crystal, symmetry, functional, remark, net moment [μB/formula unit]
hexagonal Ni3InGa2, P6/mmm, DFT-PBEsol, -, 0.00
FeCo4Pd, P3m1, TASK, another spin order may be lower, 10.73
orthorhombic Cd3TeSe2, Imm2, r²SCAN+rVV10, -, 0.00
tetragonal Cd2AuGaS4, I-42m, DFT-r2SCAN, -, 0.00
orthorhombic DyAl3C3, Pbca, r²SCAN+rVV10, 4f moments left out, 0.00
tetragonal Gd3Lu4ScH8O8, P-4m2, DFT-r2SCAN, -, 0.00
Lu2CBr2, P-3m1, HSE06+D3, -, 0.00
orthorhombic CoZnVGe2, Pmma, DFT-PBE, -, 0.00
orthorhombic Pb2AsVO6, Pmm2, DFT-PBEsol, -, 0.39
ScHfCoRh, F-43m, DFT-r2SCAN, -, 1.0
monoclinic Cu3In2GaSe6, C2, DFT-r2SCAN, -, 0.00
CoAl2Cu, P4/mmm, r²SCAN+rVV10, other calculations of this phase find no net moment, 0.68
monoclinic KAcSiTe4, P21, r²SCAN+rVV10, -, 0.00
monoclinic La3Zn3SbAs2O3, C2/m, DFT-HSE06, -, 0.00
trigonal Ti3As4Se2S4, P-3m1, DFT-r2SCAN, -, 0.00
triclinic Ti19N20, P-1, DFT-r2SCAN, -, 0.00
hexagonal Fe6InSi, P-6m2, DFT (LDA), another spin order may be lower, 11.93
tetragonal Zn4N2ClF, I-42m, r²SCAN+rVV10, -, 0.00
CaNb3O6, Immm, DFT-r2SCAN, -, 0.00
Cs2TlNi2F7, I4/mmm, r²SCAN+U, -, 0.00
cubic ZrFe4Sn, F-43m, DFT-r2SCAN, -, 9.68
rhombohedral chromic sulfide, R-3, r²SCAN+rVV10, the magnetic order is undecided, 0.00
monoclinic Ag2ZnSiSe4, Pc, r²SCAN+rVV10, -, 0.00
trigonal Ba2RhTaSe6, P-3m1, DFT-r2SCAN, -, 0.00
hexagonal Mg5N3Br, P-6m2, DFT-r2SCAN, -, 0.00
trigonal Li3AmSb2, P-3m1, DFT-r2SCAN, -, 0.00
cubic NaWO3, Pm-3m, DFT-PBEsol, -, 0.00
cubic BaCa15S16, Im-3m, DFT-r2SCAN, -, 0.00
hexagonal samarium(III) nitride, P63mc, DFT-PBE, 4f moments left out, 0.00
trigonal RaSr2I6, P-31m, r²SCAN+rVV10, -, 0.00
tetragonal BeAl2SiN4, I-42m, DFT-r2SCAN, -, 0.00
Rb2USb3O12, R-3m, DFT-r2SCAN, -, 1.00